C3 Ge3 Hf1 Pb5 (P3m1, No. 156)
functional: DFT (PBEsol)
unit cell volume: 266.5 Å³
number of formula units Z: 1

Cu1 F4 Ni1 (Cmmm, No. 65)
functional: DFT (r2SCAN)
unit cell volume (Z = 2): 136.8 Å³

hcp Zn (P63/mmc)
functional: vdW-DF3-opt2
cell volume V: 30.08 Å³
number of atoms in the cell: 2

Cr (Im-3m)
functional: DFT (PBEsol)
conventional cell volume: 22.35 Å³
number of atoms in the cell: 2

Y2ZrZn3 (C2/m)
functional: DFT (PBEsol)
volume of the unit cell (Z = 2): 243.9 Å³

Nb3 Sn2 V1 (Amm2, No. 38)
functional: DFT (PBEsol)
conventional cell volume (12 atoms): 215.3 Å³
volume per atom: 17.94 Å³

WC-type NbN (P-6m2, No. 187)
functional: vdW-DF-cx
volume of the conventional unit cell (2 atoms): 21.56 Å³

Cu1 Np1 Te2 (P2₁/c, No. 14)
functional: DFT (r2SCAN)
unit cell volume (16 atoms): 433.6 Å³

Au1 In2 Ni1 (P-3m1, No. 164)
functional: PET-OMat-S (machine-learned potential)
volume of the unit cell: 81.70 Å³
number of atoms in the cell: 4
volume per atom: 20.43 Å³

α-quartz SiO₂ (P3₁21, No. 152)
functional: DFT (r2SCAN)
unit cell volume (9 atoms): 113.8 Å³

Ru3Cu2Al5 (P4/mmm)
functional: optB88-vdW
unit-cell volume (Z = 1): 135.1 Å³
volume per atom: 13.51 Å³

Ag1 Au3 Cu2 (P4/mmm, No. 123)
functional: SG4
unit cell volume: 90.16 Å³
number of formula units Z: 1
volume per atom: 15.03 Å³

Se4 Sn2 Sr1 (Fdd2, No. 43)
functional: revPBE
remark: it relaxed far from the starting structure
unit cell volume (Z = 32): 7616 Å³
volume per atom: 34.00 Å³

Ba1 Ga1 Mg1 Na1 Se4 (I-4, No. 82)
functional: DFT (r2SCAN)
unit-cell volume (16 atoms): 439.4 Å³

N2 Ni3 Y3 Zn2 (R-3m, No. 166)
functional: hybrid DFT (HSE06)
volume of the conventional unit cell (hexagonal axes, 60 atoms): 947.8 Å³

O10 Sn3 Ti2 (P-42₁m, No. 113)
functional: hybrid DFT (HSE06)
unit cell volume (Z = 2): 339.9 Å³
volume per atom: 11.33 Å³

Ge5 Sn1 (P-62m, No. 189)
functional: MACE-MPA-0 (machine-learned potential)
cell volume V: 303.0 Å³
number of atoms in the cell: 12

Nb1 Si2 (Fm-3m, No. 225)
functional: DFT (PBE)
unit cell volume: 222.2 Å³
number of atoms in the cell: 12

Si (Ia-3)
functional: DFT (PBE)
unit-cell volume: 295.0 Å³
number of atoms in the cell: 16

orthorhombic PdSi
functional: PET-OMAD-S (machine-learned potential)
volume of the conventional unit cell: 116.2 Å³
number of formula units Z: 4

CaAg2Zn2 (I4/mmm)
functional: DFT (r2SCAN)
conventional cell volume (Z = 2): 199.9 Å³

Cd1 Mg3 O4 (Cmmm, No. 65)
functional: MACE-MPA-0 (machine-learned potential)
unit cell volume (16 atoms): 171.2 Å³

Ba1 O6 Se1 Sr1 Zn1 (F-43m, No. 216)
functional: hybrid DFT (HSE06)
unit-cell volume (Z = 4): 483.7 Å³
volume per atom: 12.09 Å³

Ge1 Ni3 S1 (Pmc2₁, No. 26)
functional: r2SCAN+rVV10
cell volume V: 133.3 Å³
number of atoms in the cell: 10

Sc2Se3 (R-3)
functional: DFT (PBEsol)
volume of the unit cell (hexagonal axes, Z = 6): 712.2 Å³

Mg1 O4 V2 (I4₁/amd, No. 141)
functional: CHGNet 0.3.0 (machine-learned potential)
unit cell volume (Z = 4): 315.9 Å³

Cd1 Hg1 Te2 (R3m, No. 160)
functional: PBE+D3(BJ)
volume of the unit cell (hexagonal axes): 415.9 Å³
number of atoms in the cell: 12
volume per atom: 34.66 Å³

Hf2Co3Al (Cmmm)
functional: DFT (r2SCAN)
unit cell volume (Z = 2): 173.6 Å³

Li3GdRh5B (P2/m)
functional: DFT (r2SCAN)
volume of the conventional unit cell (Z = 2): 276.2 Å³

Ag1 Al1 O8 Se2 (C2/m, No. 12)
functional: DFT (PBEsol)
unit cell volume: 315.6 Å³
number of formula units Z: 2

As4 Ba3 Cd2 (C2/m, No. 12)
functional: DFT (r2SCAN)
unit cell volume (18 atoms): 540.2 Å³

Cr1 N4 Nb1 V2 (Cmmm, No. 65)
functional: DFT (r2SCAN)
volume of the unit cell (Z = 2): 152.9 Å³